Simulation summary

Li2MoSiN4 (space group I-4) | r2SCAN | r2SCAN band gap without spin-orbit coupling 2.32 eV
ZrMo2O5 (space group Cmcm) | r2SCAN | density 5.88 g/cm³ | signed distance to the hull of all other phases (positive above) 214 meV per atom | E_coh per atom 6.27 eV atom⁻¹
B2 MnPd, +2.4% biaxial strain in the (001) plane, other dimensions held | PBEsol (remark: not the ground state) | lowest optical-branch frequency at the BZ center (negative for an imaginary mode) 185.9 cm^-1
Sr2RhIr3As4 (space group P-4m2) | r2SCAN | density 10.2 g/cm³
Co3Mn3Nb2O16 (space group P1) | r2SCAN+U | mean Bader atomic volume of cobalt 7.1 Å^3 | mean Bader atomic volume of manganese 6.7 Å^3 | mean Bader atomic volume of niobium 9.2 Å^3 | mean Bader atomic volume of oxygen 12.2 Å^3
CuFeF6 (space group R-3) | r2SCAN+U (remark: without LO-TO splitting) | highest-frequency Γ mode without LO–TO splitting 581 cm^-1
SrBi4Fe4TiO15 (space group Cm) | r2SCAN+U | electron effective mass along a 2.3 m_0 | electron effective mass perpendicular to the ab plane 4.5 m_0 | electron effective mass m_e* along the b direction 15 m_0
Hf10C9 (space group C2/c) | r2SCAN | stiffness coefficient c44 179 GPa | stiffness coefficient c55 183 GPa | stiffness coefficient c66 180 GPa | stiffness coefficient c15 0.0 GPa | stiffness coefficient c25 -6.3 GPa | stiffness coefficient c35 7.9 GPa
Pm-3m BaZrO3(100) on P63/mmc LaSeF(10-10) | r2SCAN+rVV10 | work of separation (WoS) 0.94 J m⁻² | closest atomic contact across the interface 2.39 Å | interfacial dipole -1.43 eV
YGaTeO6 (space group P-31c), at 600 K | r2SCAN | lattice thermal conductivity along the a axis 5.7 W m-1 K-1 | κ_lat (b axis) 5.7 W m-1 K-1 | c-axis phonon thermal conductivity k_ph 4.5 W m-1 K-1
V2NiAl (space group P4/mmm) | r2SCAN | real part of the dielectric constant at a wavelength of 633 nm 3.0 | imaginary part of the dielectric function at 633 nm 25
ThPtAs (space group P3m1) | r2SCAN | imaginary part of the dielectric constant due to interband transitions at 0.5 eV 0.29 | imaginary part of the dielectric constant due to interband transitions at 0.75 eV 2.6 | imaginary part of the dielectric constant due to interband transitions at 1 eV 4.5 | imaginary part of the dielectric constant due to interband transitions at 1.25 eV 10 | imaginary part of the dielectric constant due to interband transitions at 1.5 eV 15 | imaginary part of the dielectric constant due to interband transitions at 2 eV 19